Computed values

r²SCAN+rVV10 run on monoclinic ordered K0.4Li0.6I (space group C2/m, no. 12) finished: mean net atomic charge of K from Bader analysis = 0.84 e, mean net atomic charge of Li from Bader analysis = 0.90 e, mean net atomic charge of I from Bader analysis = -0.87 e
r²SCAN+rVV10 run on monoclinic ZrYLa2As4 (space group P2/m, no. 10) finished: mean net atomic charge of La from Bader analysis = 1.59 e, mean net atomic charge of Y from Bader analysis = 1.78 e, mean net atomic charge of Zr from Bader analysis = 1.79 e, mean net atomic charge of As from Bader analysis = -1.69 e
r2SCAN meta-GGA run on CoGe4 (space group I4/mmm) finished: mean net atomic charge of Co from Bader analysis = -0.22 e, mean net atomic charge of Ge from Bader analysis = 0.05 e
r²SCAN+rVV10 run on tetragonal AuCuRb2Br6 (space group I4/mmm, no. 139) finished: mean net atomic charge of Rb from Bader analysis = 0.88 e, mean net atomic charge of Cu from Bader analysis = 0.67 e, mean net atomic charge of Au from Bader analysis = 0.47 e, mean net atomic charge of Br from Bader analysis = -0.48 e
r2SCAN meta-GGA run on CaMg2AgAu4 (space group R-3m) finished: mean net atomic charge of Ca from Bader analysis = 1.44 e, mean net atomic charge of Mg from Bader analysis = 1.60 e, mean net atomic charge of Ag from Bader analysis = 0.05 e, mean net atomic charge of Au from Bader analysis = -1.17 e
r²SCAN+U run on trigonal ScCo2La3O9 (space group P-3m1, no. 164) finished: mean net atomic charge of La from Bader analysis = 2.15 e, mean net atomic charge of Co from Bader analysis = 1.53 e, mean net atomic charge of Sc from Bader analysis = 2.03 e, mean net atomic charge of O from Bader analysis = -1.28 e
r²SCAN+rVV10 run on hexagonal NbFrSe3 (space group P6_3mc, no. 186) finished: mean net atomic charge of Fr from Bader analysis = 0.83 e, mean net atomic charge of Nb from Bader analysis = 1.72 e, mean net atomic charge of Se from Bader analysis = -0.85 e
r²SCAN+rVV10 run on Ni2VS3 (space group P21/m) finished: mean net atomic charge of Ni from Bader analysis = 0.36 e, mean net atomic charge of V from Bader analysis = 1.44 e, mean net atomic charge of S from Bader analysis = -0.72 e
r2SCAN meta-GGA run on V2Pd9Al (space group P4/mmm) finished: mean net atomic charge of V from Bader analysis = 1.29 e, mean net atomic charge of Pd from Bader analysis = -0.47 e, mean net atomic charge of Al from Bader analysis = 1.68 e
r2SCAN meta-GGA run on orthorhombic AuLa2Ca (space group Cmcm, no. 63) finished: mean net atomic charge of Ca from Bader analysis = 1.15 e, mean net atomic charge of La from Bader analysis = 0.51 e, mean net atomic charge of Au from Bader analysis = -2.17 e
r2SCAN meta-GGA run on orthorhombic Ga9Ag2Ba3 (space group Immm, no. 71) finished: mean net atomic charge of Ba from Bader analysis = 1.17 e, mean net atomic charge of Ag from Bader analysis = -0.34 e, mean net atomic charge of Ga from Bader analysis = -0.31 e
r²SCAN+rVV10 run on hexagonal Mo6SrTe6 (space group P-6, no. 174) finished: mean net atomic charge of Sr from Bader analysis = 1.48 e, mean net atomic charge of Mo from Bader analysis = 0.47 e, mean net atomic charge of Te from Bader analysis = -0.71 e
r2SCAN meta-GGA run on BaAgW2O8 (space group P-1) finished: mean net atomic charge of Ag from Bader analysis = 1.06 e, mean net atomic charge of Ba from Bader analysis = 1.71 e, mean net atomic charge of W from Bader analysis = 3.07 e, mean net atomic charge of O from Bader analysis = -1.11 e
r2SCAN meta-GGA run on orthorhombic Sn4FeLa2 (space group Amm2, no. 38) finished: mean net atomic charge of La from Bader analysis = 1.43 e, mean net atomic charge of Fe from Bader analysis = -0.15 e, mean net atomic charge of Sn from Bader analysis = -0.68 e
r2SCAN meta-GGA run on monoclinic CsBr2F7 (space group P2_1/c, no. 14) finished: mean net atomic charge of Cs from Bader analysis = 0.96 e, mean net atomic charge of Br from Bader analysis = 1.55 e, mean net atomic charge of F from Bader analysis = -0.58 e
r²SCAN+rVV10 run on monoclinic SnBF5 (space group Cc, no. 9) finished: mean net atomic charge of Sn from Bader analysis = 1.67 e, mean net atomic charge of B from Bader analysis = 2.52 e, mean net atomic charge of F from Bader analysis = -0.84 e
r²SCAN+U run on trigonal MoInMgF6 (space group P-31c, no. 163) finished: mean net atomic charge of Mg from Bader analysis = 1.79 e, mean net atomic charge of In from Bader analysis = 0.99 e, mean net atomic charge of Mo from Bader analysis = 2.15 e, mean net atomic charge of F from Bader analysis = -0.82 e
r2SCAN meta-GGA run on monoclinic AgMg5 (space group Cm, no. 8) finished: mean net atomic charge of Ag from Bader analysis = -3.25 e
r2SCAN meta-GGA run on tetragonal ordered Hf0.5Zr0.5Rh3 (space group P4/mmm, no. 123) finished: mean net atomic charge of Hf from Bader analysis = 1.79 e, mean net atomic charge of Zr from Bader analysis = 1.75 e, mean net atomic charge of Rh from Bader analysis = -0.59 e
r²SCAN+rVV10 run on Sr4S3 (space group R-3m) finished: mean net atomic charge of Sr from Bader analysis = 1.37 e, mean net atomic charge of S from Bader analysis = -1.55 e
r2SCAN meta-GGA run on cubic InNiCoSc (space group F-43m, no. 216) finished: mean net atomic charge of Sc from Bader analysis = 1.50 e, mean net atomic charge of Co from Bader analysis = -0.56 e, mean net atomic charge of Ni from Bader analysis = -0.84 e, mean net atomic charge of In from Bader analysis = -0.10 e
r2SCAN meta-GGA run on tetragonal Cu2La2AsO2S (space group P4mm, no. 99) finished: mean net atomic charge of La from Bader analysis = 2.02 e, mean net atomic charge of Cu from Bader analysis = 0.32 e, mean net atomic charge of As from Bader analysis = -0.88 e, mean net atomic charge of O from Bader analysis = -1.34 e, mean net atomic charge of S from Bader analysis = -1.13 e
r2SCAN meta-GGA run on Ba4Ag2N (space group P21/m) finished: mean net atomic charge of Ba from Bader analysis = 1.11 e, mean net atomic charge of Ag from Bader analysis = -1.31 e, mean net atomic charge of N from Bader analysis = -1.81 e
r2SCAN meta-GGA run on rhombohedral AlNb6Ti8 (space group R-3, no. 148) finished: mean net atomic charge of Ti from Bader analysis = 0.62 e, mean net atomic charge of Nb from Bader analysis = -0.66 e, mean net atomic charge of Al from Bader analysis = -1.00 e